Simulation summary

Compound; Space group; Case; Functional; Remark; Result
SnSi7; R3; -; r2SCAN; -; volume 19.7 Å³/atom
Ba₆Co₆FO₁₆; Cm; -; r2SCAN+U; -; "field gradient Vzz (F) -0.74 ×10²¹ V/m²; field gradient's asymmetry (F) 0.03"
AlNiTa₄; P4/mcc; (0 0 1) slab, spin polarisation off; r2SCAN; -; surface energy 2.86 J/m2
Ag₂MgSe₄Te; Imma; Imma ordered phase, 62% dissimilar pairs; PET-OMAD-S (machine-learned potential); -; energy relative to the Imma order with 46% unlike pairs 23.38 meV/atom
InScSe₂; R3m; substitutional Ni impurity at the Sc site (Ni_{Sc}), at the chemical potential limit most favorable to the defect; r2SCAN+rVV10 with HSE06 band edges; further charges may be stable; "formation energy with Fermi level at valence band top (charge -1) 1.82 eV; formation energy with Fermi level at valence band top (charge -2) 2.29 eV; formation energy with Fermi level at valence band top (charge -3) 2.40 eV"
dizinc titanate; P4₃22; Ti and Zn on each other's sites, charge: 0; r2SCAN; -; energy to exchange two nearby atoms 0.49 eV
Bi2CuSnSe5; Cmc21; -; r2SCAN+rVV10; -; states at Fermi level with spin-orbit coupling 0.29 per eV per atom
Zr2RuGe2; P4/mbm; -; MGGAC; -; density of states within about 0.2 eV of the Fermi level 0.307 states/eV per atom
SnAs2Se2Te2; R3m; -; LDA; doubtful: it includes the strain energy of another functional's geometry; formation energy -0.05 eV/atom
Ag₂Sr₈Zn; Cm; -; r2SCAN; -; "resistivity times mean free path along worst axis 64.5 ×10⁻¹⁶ Ω m²; spin polarisation of current -14 %"
lanthanum orthoniobate; I4₁/amd; -; r2SCAN+SOC; -; "valence spin splitting 0.00 meV; valence spin splitting coefficient α 0.00 eV Å; conduction spin splitting 0.00 meV; conduction spin splitting coefficient α 0.00 eV Å"
pyrite-type palladium dinitride; Pa3̄; -; HSE06+SOC; -; "undoped Seebeck coefficient with scattering by density of states (600 K) -73 μV/K; undoped Seebeck coefficient with scattering by density of states (900 K) -63 μV/K"